Calculated properties

1. VNb2Te4 in C2/m: r2SCAN meta-GGA sizes of spin moments (with spin-orbit coupling, V) 2.32 μB
2. BAs(001) contacted by Hf2Au: r2SCAN with HSE06 band edges (remark: this method failed its lab check) electron barrier 0.64 eV, hole barrier 1.12 eV
3. AlAs(001) contacted by YS: r2SCAN with HSE06 band edges (remark: this method failed its lab check) electron barrier 1.41 eV, hole barrier 0.58 eV
4. BeMgSi2N4 in I-4: AFQMC on the volume (with the RPA's size correction) bulk modulus by AFQMC 201 GPa, volume by AFQMC 9.50 Å³ per atom, correction by AFQMC to the volume 0.5 %
5. Zn2MgTeO6 in C2/c: r2SCAN meta-GGA electrons per atom (filled shells, Zn 3d) 9.9, band centre from the valence band top (filled shells, Zn 3d) -4.00 eV, electrons per atom (filled shells, Te 5s) 0.7, band centre from the valence band top (filled shells, Te 5s) -9.49 eV, electrons per atom (filled shells, Te 5p) 1.2, band centre from the valence band top (filled shells, Te 5p) -5.37 eV
6. Nb5MoMn4 in P4/mmm: r2SCAN meta-GGA reflectance (450 nm) 62 %, reflectance (550 nm) 63 %, reflectance (633 nm) 64 %, reflectance (650 nm) 64 %
7. Rb4CuCd3F12 in I4/mmm: r2SCAN+U other spins edge below the valence band top 0.37 eV, other spins edge above the conduction band bottom 0.97 eV
8. Heusler AlCo2Nb: DFT (PBEsol) (remark: doubtful: the average over energy may be far from the value at the Fermi level itself, and can even change the other way) spin polarisation near the Fermi level 15.60 %
9. SnCd2Cs2Te4 in C2/m: r2SCAN+rVV10 shifted to the HSE06 gap refractive index at long wavelengths 2.75, electronic permittivity 7.56, refractive index at 589 nm 3.22, birefringence at long wavelengths 0.159, birefringence at 589 nm 0.368, onset of direct absorption at 1 per μm 1.95 eV
10. tungstenite (WS2) in P63/mmc, Al in an interstitial position (Al_i): DD-RSH-CAM (remark: further charges may be stable) zero phonon line (electron capture at charge +2) 1.23 eV, relaxation energy (electron capture at charge +2) 0.03 eV, emission peak if radiative (electron capture at charge +2) 1.20 eV, emission width at 300 K (electron capture at charge +2) 0.09 eV
11. SnAl3Sc4 in Pmm2: r2SCAN meta-GGA interband ε2 (3 eV) 8.8, interband ε2 (5 eV) 12
12. Ta2CeSr2N6 in I4/mmm: r2SCAN meta-GGA bulk over shear modulus 1.95, longitudinal sound speed 5.81 km/s, transverse sound speed 3.21 km/s, mean sound speed 3.57 km/s, Debye temperature 432 K, minimum lattice thermal conductivity 1.1 W/(m K)
13. Ir2Rh3Ca2B4 in Fmmm: r2SCAN meta-GGA calculated band gap 0.0 eV
14. LiCa3Ni in Pnma, spin-orbit: if heavy: r2SCAN with the coupling to phonons Sommerfeld coefficient γ in r2SCAN, with any correction for spin-orbit coupling 7.24 mJ/(mol K²)
15. Ag4SiO4 in P42/n, H in an interstitial position (H_i), assuming phase equilibrium with the bulk decomposition products: r2SCAN with HSE06 band edges formation energy with Fermi level at valence band top (charge +1) 0.22 eV, formation energy with Fermi level at valence band top (charge 0) 1.78 eV, formation energy with Fermi level at valence band top (charge -1) 3.54 eV
16. Bi2TeO6 in Cmce: r2SCAN meta-GGA mean electronic permittivity 5.42